DFT results

copper thallium arsenide (CuTlAs) [P4/nmm, #129] by r2SCAN meta-GGA => volume of the unit cell (Z = 2) 132.5 Å³
CaCuAu4Zn2 [R-3m] by r2SCAN meta-GGA => volume of the unit cell (hexagonal axes, Z = 3) 434.4 Å³
cadmium hafnium nitride (CdHfN₂) [P3m1, #156] by r2SCAN+D3(BJ)-ATM => volume of the unit cell 54.19 Å³, number of formula units Z 1
K4TlF5 [Immm] by HSE06 hybrid DFT => volume of the unit cell (20 atoms) 401.2 Å³
InSb₃Se₆ [P2₁/m, #11] by r2SCAN+rVV10 => volume of the unit cell (20 atoms) 555.0 Å³
In₅As₃Se₃ [Cm, #8] by r2SCAN+rVV10 => volume of the unit cell (22 atoms) 634.3 Å³, volume per atom 28.83 Å³
OsAl₂ intermetallic [Immm, #71] by PET-OMat-S (machine-learned potential) => volume of the unit cell 94.20 Å³, number of atoms in the cell 6
betaII-Li₃VO₄ by HSEsol => volume of the unit cell 163.8 Å³, number of atoms in the cell 16